Calculated properties

With r2SCAN+U, we obtain for Ca$_{8}$Mn$_{5}$Ti$_{3}$O$_{24}$ (calcium manganese titanium oxide) [P4/mmm] a hole effective density of states (Nv) at 300 K of 6.9e+19 cm⁻³, a separation of the two highest valence bands in the VBM spin channel of 0.00 eV and a depth of the opposite-spin valence-band top below the VBM of 0.07 eV.